{"compound": "MoS6SnTa2", "space_group": "P6_322", "method": "PBEsol", "magnetic moment [μB per formula unit]": 0.00}
{"compound": "ilmenite CoO3Ti", "method": "r2SCAN", "total spin moment [μB/formula unit]": 0.00}